{"compound": "LaYMg14", "space_group": "P-6m2", "method": "r²SCAN", "per-atom electron population of the occupied La(5d) states": 3.7, "band center ε_5d − E_F of occupied La states [eV]": -1.32, "per-atom electron population of the occupied La(4f) states": 0.1, "band center ε_4f − E_F of occupied La states [eV]": -0.88, "per-atom electron population of the occupied Y(4d) states": 3.0, "band center ε_4d − E_F of occupied Y states [eV]": -1.29}
{"compound": "zinc cyanamide", "space_group": "No. 122", "system": "H at an interstitial site", "method": "HSE06", "(-1/+1) charge transition level above the VBM [eV]": 2.74, "(-1/+1) charge transition level below the CBM [eV]": 2.18}
{"compound": "SiP2Se6", "space_group": "No. 146", "method": "r2SCAN+rVV10", "linear pressure coefficient of E_g [meV/GPa]": 9.7, "calculated ∂E_g/∂(ln V) [eV]": -0.21, "calculated a_V (lowest direct gap) [eV]": 0.17, "bulk modulus −V(∂P/∂V) [GPa]": 21.7}
{"compound": "RuGa2", "space_group": "No. 70", "system": "+1% biaxial strain in the (100) plane", "method": "GGA-PBEsol", "average volume per atom [A^3/atom]": 14}
{"compound": "Ti2Al4C5", "space_group": "No. 166", "method": "r²SCAN", "remark": "metallic, and in good metals electrons carry most of the heat", "B/G ratio": 1.51, "speed of sound (longitudinal) [km s⁻¹]": 10.1, "sound velocity v_T (shear mode) [km s⁻¹]": 6.01, "Debye sound velocity v_D [km s⁻¹]": 6.66, "Debye temperature θ_D [K]": 894, "κ_L,min [W/mK]": 2.5}
{"compound": "BaPdAu2", "space_group": "No. 166", "method": "r²SCAN", "ε″ (interband, 3 eV)": 6.4, "ε″ (interband, 5 eV)": 4.6}
{"compound": "KBH4", "space_group": "R-3m", "method": "r²SCAN", "electron effective mass for density of states calculations [m₀]": 1.4, "N_c at 300 K [cm^-3]": 4.3e+19, "CB1–CB2 separation [eV]": 1.17, "effective mass (holes) [m₀]": 4.9, "density-of-states mass m_d* for holes [m₀]": 6.5, "effective DOS N_v (T = 300 K) [cm^-3]": 4.2e+20}
{"compound": "Heusler Fe2TiSi", "system": "Si vacancy, in the growth that favours it most", "method": "r2SCAN with HSE06 band edges", "remark": "further charges may be stable", "formation energy at the VBM for charge state -4 [eV]": 7.48}
{"compound": "ScMg2Hf", "space_group": "P4mm", "method": "r²SCAN", "wavelength of the dip in R(λ) [nm]": 650, "reflectance R(λ_dip) [%]": 59}
{"compound": "SrAgAl2", "space_group": "R3m", "method": "r²SCAN", "Drude plasma energy ħΩ_p [eV]": 4.73, "rms band velocity at the Fermi level [×10⁵ m/s]": 7.42, "interconnect figure of merit ρλ [×10⁻¹⁶ Ω m²]": 17.6, "lowest free-carrier plasma energy [eV]": 3.97, "max. plasma freq. [eV]": 5.06, "resistivity–mean free path product along the best axis [×10⁻¹⁶ Ω m²]": 16.6}
{"compound": "NiRh2Pt9", "space_group": "No. 123", "method": "r²SCAN", "mean atoms-in-molecules (AIM) charge on Ni [e]": 0.55, "mean atoms-in-molecules (AIM) charge on Rh [e]": 0.30, "mean atoms-in-molecules (AIM) charge on Pt [e]": -0.13}
{"compound": "ordered ScIn0.5Ga0.5O3", "space_group": "No. 148", "system": "R-3 order with 67% unlike pairs", "method": "MACE-MPA-0 (machine-learned potential)", "average volume per atom [A^3/atom]": 12}
{"compound": "LuCuP2", "space_group": "No. 129", "method": "r²SCAN", "average volume per atom [A^3/atom]": 16}
{"compound": "cotunnite hafnium oxide", "space_group": "No. 62", "method": "r²SCAN", "elastic tensor component C44 [GPa]": 60.5, "elastic tensor component C55 [GPa]": 92.7, "elastic tensor component C66 [GPa]": 144}
{"compound": "monolayer phosphorene on NiAl(110)", "method": "r2SCAN+rVV10", "unrelaxed interfacial cleavage energy [J/m^2]": 1.446, "out-of-plane spacing between the 2D layer and the electrode [Å]": 2.281, "work function Φ of the contact [eV]": 4.881, "ΔE_vac on adding the sheet [eV]": -0.270}
{"compound": "Gd6OsO12", "space_group": "No. 148", "method": "r²SCAN", "298 K rms displacement ⟨u_c²⟩^(1/2) of gadolinium atoms [Å]": 0.066, "rms thermal displacement of Gd atoms normal to the c axis at 298 K [Å]": 0.069, "298 K rms displacement ⟨u_c²⟩^(1/2) of osmium atoms [Å]": 0.054, "rms thermal displacement of Os atoms normal to the c axis at 298 K [Å]": 0.057, "298 K rms displacement ⟨u_c²⟩^(1/2) of oxygen atoms [Å]": 0.079, "rms thermal displacement of O atoms normal to the c axis at 298 K [Å]": 0.083}
{"compound": "Ti2Co3", "space_group": "No. 139", "method": "r²SCAN", "elastic tensor component C11 [GPa]": 270, "elastic tensor component C12 [GPa]": 117, "elastic tensor component C13 [GPa]": 107, "elastic tensor component C33 [GPa]": 255, "elastic tensor component C44 [GPa]": 96.9, "elastic tensor component C66 [GPa]": 113}
{"compound": "strontium lanthanum gallate", "space_group": "No. 107", "system": "(100) facet, 9.6 Å film", "method": "r²SCAN", "CBM depth below vacuum [eV]": 1.5}
{"compound": "Cd(C4H3N2Cl)2(SCN)2", "space_group": "No. 2", "method": "HSE06", "calculated smallest direct gap [eV]": 3.49, "calculated band gap in the presence of spin-orbit coupling [eV]": 3.49}
{"compound": "Sr3PdAl3Ge2", "space_group": "P-62m", "system": "on the lattice of Ca3PdAl3Ge2", "method": "HSE06", "calculated band gap [eV]": 0.0}
{"compound": "Sr2Pd2Sb3", "space_group": "No. 63", "system": "121Sb nuclear gamma resonance (NGR) spectrum", "method": "r2SCAN+rVV10", "mean isomer shift δ with respect to InSb [mm/s]": 0.07}
{"compound": "Hf2MnB2", "space_group": "P4/mbm", "method": "r²SCAN", "principal EFG component V_zz at the Hf site [×10²¹ V/m²]": -8.71, "η_Q(Hf)": 0.44, "absolute value of the nuclear quadrupole coupling constant of hafnium [MHz]": 709, "highest-frequency Hf NQR line [MHz]": 149, "principal EFG component V_zz at the Mn site [×10²¹ V/m²]": 3.10, "η_Q(Mn)": 0.00}
{"compound": "LaCuFeO4(O2)", "space_group": "P1", "method": "r2SCAN+U and HSE06", "remark": "signs depend on the cell's orientation", "piezo constant e21 [C/m2]": -0.50, "piezo constant e22 [C/m2]": -0.39, "piezo constant e23 [C/m2]": -0.34, "piezo constant e24 [C/m2]": -0.32, "piezo constant e25 [C/m2]": 0.19, "piezo constant e26 [C/m2]": 0.18}
{"compound": "Ca5Pb3", "space_group": "No. 186", "method": "r²SCAN", "formation energy relative to the convex hull [meV atom⁻¹]": 15, "cohesive energy [eV/atom]": 3.04, "mass density [g/cc]": 5.12, "ΔE_f with SOC [eV/atom]": -0.712}